crystal	symmetry	theory	result
Au<sub>2</sub>Hg<sub>2</sub>Sc<sub>2</sub>TeS<sub>5</sub>	P1	HSE	volume of the conventional unit cell 319.2 Å³; number of atoms in the cell 12
rock-salt ScSb	-	LDA	cell volume (8 atoms) 188.6 Å³
AgCu<sub>2</sub>PS<sub>4</sub>	Pmn2<sub>1</sub>	r²SCAN	unit cell volume (16 atoms) 295.5 Å³
Cd<sub>5</sub>S<sub>2</sub>Se<sub>2</sub>Te	I-4m2	PET-MAD-S 1.6 (machine-learned potential)	cell volume 571.1 Å³; number of atoms in the cell 20
Na<sub>2</sub>FeTeO<sub>6</sub>	P1	r2SCAN+U	cell volume V (Z = 1) 122.4 Å³
Li-Au-Zn-In compound LiAu<sub>14</sub>Zn<sub>10</sub>In<sub>3</sub>	P6<sub>3</sub>/mmc	r²SCAN	unit cell volume (Z = 2) 952.0 Å³; volume per atom 17.00 Å³
RbBiO2	R-3m	r²SCAN	volume of the unit cell (hexagonal axes, Z = 3) 223.3 Å³; volume per atom 18.61 Å³
Ge<sub>3</sub>NbO<sub>8</sub>	Cmmm	GGA-PBEsol	unit-cell volume 228.6 Å³; number of formula units Z 2
TaNS	Pmmn	r²SCAN	unit-cell volume 108.2 Å³; number of atoms in the cell 6
magnesium tin oxide MgSn<sub>3</sub>O<sub>4</sub>	P4mm	rev-vdW-DF2	volume of the unit cell (Z = 1) 143.4 Å³
tantalum platinum silicide TaPtSi<sub>2</sub>	Pmn2<sub>1</sub>	PET-MAD-S 1.6 (machine-learned potential)	volume of the conventional unit cell (Z = 2) 126.7 Å³
HfGeAs<sub>2</sub>Te<sub>6</sub>	Cm	r2SCAN+rVV10	unit cell volume 602.6 Å³; number of atoms in the cell 20
mercury antimonide Hg<sub>3</sub>Sb	Pm-3m	PET-OMat-S (machine-learned potential)	cell volume V 102.7 Å³; number of atoms in the cell 4
indium bromide InBr<sub>2</sub>	I-4	r²SCAN	conventional cell volume (Z = 4) 450.2 Å³
Ta-Zr-Co-Mo compound TaZrCo<sub>4</sub>Mo<sub>2</sub>	P-4m2	r²SCAN	volume of the conventional unit cell 109.1 Å³; number of formula units Z 1; volume per atom 13.64 Å³
cesium sodium cobalt chloride Cs<sub>2</sub>NaCoCl<sub>6</sub>	Immm	r2SCAN+U+rVV10	cell volume V 534.8 Å³; number of formula units Z 2